Computed values

Calculations on Y5GeS4 (I4/m) with r2SCAN yield an interband ε2 (0.5 eV) of 27, an interband ε2 (0.75 eV) of 8.0, an interband ε2 (1 eV) of 3.2, an interband ε2 (1.25 eV) of 1.7, an interband ε2 (1.5 eV) of 1.1 and an interband ε2 (2 eV) of 3.2.
With r2SCAN, we obtain for the (110) surface of TiFeCo2 (P4/mmm) a surface energy of 2.43 J/m².
Calculations on rhombohedral Ag-Au-Sn compound AgAuSn6 (R-3) with r2SCAN yield a calculated band gap with spin-orbit coupling of 0.00 eV.
Calculations on Pb on the Bi site (Pb_Bi) in rhombohedral Bi6TeO12 (R-3) (in the growth that favours it most) with r2SCAN+rVV10 with HSE06 band edges (remark: further charges may be stable) yield a formation energy with Fermi level in mid gap of 0.23 eV.